Compound; Symmetry; Case; Functional; Surface energy per unit area [J m⁻²]
V₂MoCr; P4/mmm, #123; (110) surface plane, d_slab = 4.2 Å; r2SCAN+rVV10; 3.26